{"compound": "LaCu3Cr4O12 (lanthanum copper chromium oxide)", "space_group": "Im-3, cubic", "method": "r²SCAN", "mean local plus induced spin moment per Cr atom [Bohr magnetons]": 2.6}
{"compound": "Ag3Fe(AsO4)2", "space_group": "C2/m, monoclinic", "method": "r2SCAN+U", "mean local plus induced spin moment per Fe atom [Bohr magnetons]": 5}
{"compound": "MgMn2Se3 (magnesium manganese selenide)", "space_group": "Immm, orthorhombic", "method": "r²SCAN", "mean local plus induced spin moment per Mn atom [Bohr magnetons]": 4.87}
{"compound": "Cs2RbWF6 (cesium rubidium tungsten fluoride)", "space_group": "Fm-3m, cubic", "method": "r2SCAN+U", "mean local plus induced spin moment per W atom [Bohr magnetons]": 3}
{"compound": "BaCa4Co2N4 (barium calcium cobalt nitride)", "space_group": "P4/ncc, tetragonal", "method": "r²SCAN", "mean local plus induced spin moment per Co atom [Bohr magnetons]": 2}
{"compound": "Ba3SrIr2O9 (barium strontium iridium oxide)", "space_group": "P-3m1, trigonal", "method": "r²SCAN", "mean local plus induced spin moment per Ir atom [Bohr magnetons]": 1.99}
{"compound": "CsMn(CO3)2", "space_group": "P-1, triclinic", "method": "r2SCAN+U", "mean local plus induced spin moment per Mn atom [Bohr magnetons]": 4}
{"compound": "MnFe2F6 (manganese iron fluoride)", "space_group": "P4_2/mnm, tetragonal", "method": "r2SCAN+U", "mean local plus induced spin moment per Mn atom [Bohr magnetons]": 5, "mean local plus induced spin moment per Fe atom [Bohr magnetons]": 4}
{"compound": "intermetallic ZrRuRhSn", "space_group": "F-43m, cubic", "method": "r²SCAN", "mean local plus induced spin moment per Ru atom [Bohr magnetons]": 0.52, "mean local plus induced spin moment per Rh atom [Bohr magnetons]": 0.48}
{"compound": "AgPb3Br6Cl2", "space_group": "C2/m, monoclinic", "method": "r²SCAN", "mean local plus induced spin moment per Ag atom [Bohr magnetons]": 0.85}
{"compound": "Rb3LiHg2F9", "space_group": "P-3m1", "method": "r²SCAN", "mean local plus induced spin moment per Hg atom [Bohr magnetons]": 0.34}
{"compound": "K4NaMn3Br12 (potassium sodium manganese bromide)", "space_group": "Im-3m, cubic", "method": "r²SCAN", "mean local plus induced spin moment per Mn atom [Bohr magnetons]": 4.66}
{"compound": "Na2MnRh2Se6 (sodium manganese rhodium selenide)", "space_group": "C2/m, monoclinic", "method": "r²SCAN", "mean local plus induced spin moment per Mn atom [Bohr magnetons]": 3}
{"compound": "K2LiCrH6 (potassium lithium chromium hydride)", "space_group": "P-3m1, trigonal", "method": "r²SCAN", "mean local plus induced spin moment per Cr atom [Bohr magnetons]": 3}
{"compound": "FeIn2TeSe3", "space_group": "P1, triclinic", "method": "r2SCAN+rVV10", "mean local plus induced spin moment per Fe atom [Bohr magnetons]": 4}
{"compound": "CaFeSi2O6", "space_group": "C2/c, monoclinic", "method": "r2SCAN+U", "mean local plus induced spin moment per Fe atom [Bohr magnetons]": 4}
{"compound": "SrLaNiTaO6", "space_group": "F-43m", "method": "r2SCAN+U", "mean local plus induced spin moment per Ni atom [Bohr magnetons]": 2}
{"compound": "CuNi6S8 (copper nickel sulfide)", "space_group": "R-3, rhombohedral", "method": "r²SCAN", "mean local plus induced spin moment per Ni atom [Bohr magnetons]": 0.40}
{"compound": "CaLa2Cu2O6 (calcium lanthanum copper oxide)", "space_group": "I4/mmm, tetragonal", "method": "r²SCAN", "mean local plus induced spin moment per Cu atom [Bohr magnetons]": 0.59}
{"compound": "Y2FeCoSi2 (yttrium iron cobalt silicide)", "space_group": "P-4m2, tetragonal", "method": "r²SCAN", "mean local plus induced spin moment per Fe atom [Bohr magnetons]": 0.97, "mean local plus induced spin moment per Co atom [Bohr magnetons]": 0.66}
{"compound": "Rb3V2Br9 (rubidium vanadium bromide)", "space_group": "P6_3/mmc, hexagonal", "method": "r2SCAN+U+rVV10", "mean local plus induced spin moment per V atom [Bohr magnetons]": 2}
{"compound": "Na2Ni2MnO6", "space_group": "C2/m", "method": "r²SCAN", "mean local plus induced spin moment per Ni atom [Bohr magnetons]": 1.01, "mean local plus induced spin moment per Mn atom [Bohr magnetons]": 2.91}
{"compound": "SrIrSiO6", "space_group": "P312, trigonal", "method": "r²SCAN", "mean local plus induced spin moment per Ir atom [Bohr magnetons]": 3}
{"compound": "NaNi(SO4)F·2H2O", "space_group": "P2_1/m, monoclinic", "method": "r2SCAN+U", "mean local plus induced spin moment per Ni atom [Bohr magnetons]": 2}
{"compound": "BaCo2(PO4)2", "space_group": "P-3", "method": "r2SCAN+U", "mean local plus induced spin moment per Co atom [Bohr magnetons]": 3}